According to r2SCAN, W3Zr2 glass (remark: a learned potential made the glass; not converged) has a thermopower at 300 K of 3.7 uV/K.

According to r2SCAN, zirconium-titanium-silicon glass (56 at.% Zr, 33 at.% Ti and 11 at.% Si) (remark: a learned potential made the glass; not converged) has a thermopower at 300 K of 2.9 uV/K.